Simulation summary

## CsBaMoF6 [Imma, no. 74]
r²SCAN+U results
total magnetic moment per atom: 0.33 μB/atom

## stannite CuZn2InS4
r2SCAN meta-GGA results
average on-site force constant of Cu: 60 N/m
average on-site force constant of Zn: 105 N/m
average on-site force constant of In: 164 N/m
average on-site force constant of S: 151 N/m

## In3Te [P63/mmc, no. 194]
r²SCAN+rVV10 results
density of states at the Fermi level with spin-orbit coupling: 0.39 per eV per atom

## U5Ge4(10-10) surface [P63/mcm, no. 193]
RPBE results
remark: on (10−10), next to U
activation barrier E_a for dissociating gaseous CH4 on the surface, calculated with the RPBE functional: 1.122 eV
CH4 dissociation TS energy (RPBE): 1.12 eV
final-state energy E_FS for CH4 dissociation (adjacent fragments, RPBE): 0.59 eV

## InAl5As5Sb [Cm, no. 8], [010] axis strained uniaxially by -0.8%
r2SCAN meta-GGA results
V/N: 24.7 A^3/atom

## Sr2Zn(BO3)2 [C2/m, no. 12]
r2SCAN meta-GGA results
electric field gradient (EFG) V_zz at strontium nuclei: 4.15 ×10²¹ V/m²
Sr quadrupolar asymmetry parameter η_Q: 0.24
magnitude of C_Q(Sr): 30.6 MHz
frequency of the uppermost Sr NQR line: 5.08 MHz
electric field gradient (EFG) V_zz at zinc nuclei: 6.55 ×10²¹ V/m²
Zn quadrupolar asymmetry parameter η_Q: 0.27

## Mg2CrF6 [P42/mnm, no. 136]
r²SCAN+U shifted to the HSE06 gap results
ordinary refractive index at 589 nm: 1.43
n (E ∥ c, λ = 589 nm): 1.44

## Ag3TaTe3Se [Cmc21, no. 36]
r2SCAN meta-GGA results
total magnetic moment per atom: 0.00 μB/atom

## Cr2Rh9Ir [P4/mmm]
r2SCAN meta-GGA results
volume dependence of the magnetic moment, ∂ln m/∂ln V: 2.11
bulk modulus: 253 GPa

## zinc-blende BN(110)/rhombohedral Ba3W2O9(01-12)
r²SCAN+rVV10 results
separation work: 0.88 J/m2
shortest nearest-neighbour distance across the interface: 1.52 Å
dipole potential step across the interface: 1.72 eV

## MgYScPt2 [I-4m2, no. 119], +1.5% biaxial strain in (001), no Poisson relaxation
DFT (PBEsol) results
minimum optical phonon frequency ω_min at the Γ point (imaginary modes negative): 55.46 1/cm

## ZnWO4 [P21/c]
r2SCAN meta-GGA results
shear modulus G: 84.6 GPa
Young's modulus of elasticity: 220 GPa
Poisson ratio (ν): 0.30
crystallographic density D_x: 7.80 g cm⁻³
bulk modulus: 182 GPa
elastic anisotropy (universal index): 1.7
experiment: ZnWO4 (P2/c): density 7.87 g/cm³; ZnWO4 (wolframite, P2/c): bulk modulus 145 GPa